Task: estimate the DFT-r2SCAN result for non-crystalline Si0.67Al0.33O1.076N0.506 (remark: a learned potential made the glass).
Answer: formation energy -2.302 eV/atom